First-principles data

With r²SCAN, we obtain for the 189Os Mössbauer spectrum of Nb2OsB2 (P4/mnc) an Os IS (vs. 189Ir source) of -0.56 mm/s.
With r2SCAN+rVV10, we obtain for CsRbGeSe3 (C2/m) a per-atom electron population of the occupied Ge(4p) states of 2.3, a per-atom electron population of the occupied Se(4p) states of 4.8 and a VBM-referenced center of mass of the occupied Se 4p partial DOS of -1.35 eV.
With r2SCAN+U, we obtain for Cr₂O₁₁P₃ (C2/c) (temperature: 600 K) a frequency ω at which the normalized cumulative κL reaches 50% of 65 1/cm and a frequency ω at which the normalized cumulative κL reaches 90% of 214 1/cm.
With r²SCAN, we obtain for ZnBe2Se3 (Cc) (at 300 K) a frequency ω at which the normalized cumulative κL reaches 50% of 50 1/cm and a frequency ω at which the normalized cumulative κL reaches 90% of 149 1/cm.
With r²SCAN, we obtain for ClH₂N₃Sr₆ (P-3m1) a hole effective mass mh* in the (001) plane of 12 m0.
Calculations on a thallium zinc phosphate(1 0 1) slab (P2₁) (O-terminated, with Tl₂O beneath, from the bulk band edges) with r²SCAN yield a surface electron affinity (EA) of 2.22 eV.
With r²SCAN, we obtain for CaZn₂ (Imma) a room-temperature resistivity of 21.4 μΩ·cm.
Calculations on Al₃Hf₂Ti₂ (P6/mmm) with PBEsol+DMFT yield a maximum long-time d-shell magnetic moment in the paramagnetic phase of 0.142 Bohr magnetons, a max. d-shell μ_inst of 1.639 Bohr magnetons and a m*/m_band of 1.150.